[GW (G0W0 from r2SCAN)] La3Si6N11 (P4bm): Z_VBM = 0.78, quasiparticle residue at the bottom of the conduction band = 0.81
[GW (G0W0 from r2SCAN)] Ag₂HgO₂ (P4₃2₁2): Z_VBM = 0.73, quasiparticle residue at the bottom of the conduction band = 0.75
[GW (G0W0 from HSE06)] FeO (C2/m): Z_VBM = 0.74, quasiparticle residue at the bottom of the conduction band = 0.82